When non-crystalline Ge38Se29S33 is calculated with r²SCAN with HSE06's shift (remark: a learned potential made the glass), the refractive index n at λ = 1550 nm is 2.471.